Formula & Symmetry & Case & Theory & Remark & Result \\
\hline
Sr3CrV2O9 & P-3m1 & - & r²SCAN & - & mean spins with what they induce (Cr) 2.69 μB; mean spins with what they induce (V) 0.35 μB \\
Y2ScNi & Pnma, No. 62 & - & r²SCAN & - & reflectance (450 nm) 53 %; reflectance (550 nm) 51 %; reflectance (633 nm) 52 %; reflectance (650 nm) 52 % \\
La3BiTe2 & Cmmm, No. 65 & - & r2SCAN+rVV10 & - & mean interband ε2 from 800 to 2500 nm 2.5 \\
V3SbO10 & P1, No. 1 & - & r2SCAN+rVV10 & - & volume 10.5 Å³/atom \\
HfZrNb2Sn2 & I4mm & - & r²SCAN & - & energy of formation -0.41 eV/atom \\
TaV2 & Cmmm, No. 65 & +1.6% uniaxial strain along [100] & GGA-PBEsol & - & density of states within about 0.2 eV of the Fermi level 1.612 states/eV per atom; energy relative to the unstrained cell 1.549 meV/atom; uniaxial stress, positive in tension 1.937 GPa \\
Ruddlesden-Popper K3Zn2F7 & - & - & HSE & - & net moment 0.00 μB/atom \\
Bi4Te3S3 & R3m & holes & r2SCAN with spin–orbit coupling & The undoped crystal's own electrons and holes change the coefficient by 10 μV/K or more up to 10¹⁹ per cm³ at 300 K, up to 10²⁰ at 600 K and up to 10²⁰ at 900 K, and the second set's often at heavier doping and lower temperature too. Those values, of which some even have their sign reversed, hang on the gap, and on giving electrons and holes the same relaxation time. r2SCAN usually makes a gap too narrow. HSE06 gives these bands a gap of 0.03 eV & Seebeck coefficient at 300 K (doping 1e+18 per cm³) 28 μV/K; Seebeck coefficient at 300 K (doping 1e+19 per cm³) 121 μV/K; Seebeck coefficient at 300 K (doping 1e+20 per cm³) 83 μV/K \\
Na2MnNpSe4 & P2/m, No. 10 & - & r²SCAN & - & mean Bader charge (Na) 0.86 e; mean Bader charge (Mn) 1.20 e; mean Bader charge (Np) 1.91 e; mean Bader charge (Se) -1.21 e \\
hexagonal CsNiF3 & P63/mmc & - & r2SCAN+U & - & calculated band gap 5.15 eV \\
La2MgSnO6 & P21/c, No. 14 & at 600 K & r²SCAN & - & frequency below which heat is carried (50%) 50 cm-1; frequency below which heat is carried (90%) 182 cm-1 \\
MgPt3 & I4/mmm & - & r²SCAN & - & reflectance (450 nm) 62 %; reflectance (550 nm) 66 %; reflectance (633 nm) 63 %; reflectance (650 nm) 63 % \\
Pd5Ag5Au2 & C2/m, No. 12 & - & r²SCAN & - & colour CIELAB (L*) 80; colour CIELAB (a*) 1; colour CIELAB (b*) 5; colour CIELAB (C*) 5 \\
MgGeO3 & P21/m, No. 11 & - & r2SCAN+rVV10 & - & quadrupole coupling size (Ge) 28.7 MHz; highest NQR line (Ge) 4.68 MHz \\
Ni3B & R-3c, No. 167 & - & r²SCAN & - & density of states within about 0.2 eV of the Fermi level 0.413 states/eV per atom \\
Pa4VO10 & R-3m, No. 166 & - & r²SCAN & - & electrons per atom (filled shells, Pa 6d) 1.5; band centre from the Fermi level (filled shells, Pa 6d) -7.08 eV; electrons per atom (filled shells, Pa 5f) 1.7; band centre from the Fermi level (filled shells, Pa 5f) -3.65 eV; electrons per atom (filled shells, V 3d) 3.2; band centre from the Fermi level (filled shells, V 3d) -3.11 eV \\
HfIrSn & P-62m, No. 189 & - & r²SCAN & metallic, and in good metals electrons carry most of the heat & bulk over shear modulus 2.51; longitudinal sound speed 4.39 km/s; transverse sound speed 2.24 km/s; mean sound speed 2.51 km/s; Debye temperature 280 K; minimum lattice thermal conductivity 0.69 W/(m K) \\
LiMn3S4F2 & P-3m1, No. 164 & - & r2SCAN+rVV10 & - & site moments (F) 0.09 μB \\
Mo3Cr & P4/mmm, No. 123 & substitutional W on the Mo site (WMo) (14-fold site), 1 in 24 & HSE & - & density of states within about 0.4 eV of the Fermi level 0.433 states/eV per atom \\
HgCd2Cl6 & C2/m, No. 12 & - & r2SCAN+rVV10 shifted to the HSE06 gap & - & onset of direct absorption at 1 per μm 4.25 eV; calculated onset above band gap 0.45 eV; onset of direct absorption at 10 per μm 4.70 eV; direct absorption at 589 nm 0.00 per μm; efficiency of an ideal solar cell 0.5 μm thick by direct absorption 0.0 % \\
cubic RbCl(110)/cubic PbTe(110) interface, coincidence cell 3 & - & - & r2SCAN+rVV10 & - & work of separation 0.574 J/m²; shortest distance across 3.32 Å; interface dipole -1.11 eV \\
Y4Ni3Si & Pmm2, No. 25 & - & r²SCAN & metallic, and in good metals electrons carry most of the heat & bulk over shear modulus 3.19; longitudinal sound speed 4.51 km/s; transverse sound speed 2.12 km/s; mean sound speed 2.38 km/s; Debye temperature 258 K; minimum lattice thermal conductivity 0.64 W/(m K) \\
LaAuZnIn & F-43m, No. 216 & 197Au nuclear gamma resonance (NGR) spectrum & r²SCAN & - & quadrupole splitting (Au) 0.00 mm/s \\
Sn6As2Te3S & C2/m, No. 12 & - & r2SCAN+rVV10 & - & absorption of a small sphere in water (400 to 700 nm) 8.4 μm²/μm³; absorption of a small sphere in water (700 to 1350 nm) 2.7 μm²/μm³ \\
CsCdBiBr6 & P312, No. 149 & - & DFT-LDA & - & elastic Debye temperature 88.47 K \\
ScPd4Ga2Al & R-3m, No. 166 & - & r²SCAN & - & field gradient Vzz (Sc) -0.53 ×10²¹ V/m²; field gradient's asymmetry (Sc) 0.00; quadrupole coupling size (Sc) 2.80 MHz; highest NQR line (Sc) 0.600 MHz; field gradient Vzz (Ga) 2.06 ×10²¹ V/m²; field gradient's asymmetry (Ga) 0.00 \\
AlN & F-43m, No. 216 & electron carriers & r2SCAN with spin–orbit coupling & - & highest power factor over relaxation time (300 K) 7.9 ×10¹⁰ W/(m K² s); highest power factor over relaxation time (600 K) 22 ×10¹⁰ W/(m K² s); highest power factor over relaxation time (900 K) 40 ×10¹⁰ W/(m K² s) \\
Ga2Al2N3P & Cmm2, No. 35 & - & mTASK & doubtful & hole mass (harmonic mean over directions) 0.510 m_e \\
SrMg2O3 & Immm, No. 71 & at 600 K & r²SCAN & - & frequency below which heat is carried in 100 nm grains (50%) 227 cm-1; frequency below which heat is carried in 100 nm grains (90%) 453 cm-1 \\
RuPt2PdSi4 & Pm, No. 6 & - & SevenNet-l3i5 (machine-learned potential) & - & energy of formation -0.64 eV/atom \\
La5YN5 & C2/m & - & r²SCAN & - & interband ε2 (3 eV) 5.9; interband ε2 (5 eV) 5.2 \\
Y2VO5 & P212121, No. 19 & - & r2SCAN+U & - & mean Bader charge (Y) 2.25 e; mean Bader charge (V) 2.20 e; mean Bader charge (O) -1.34 e \\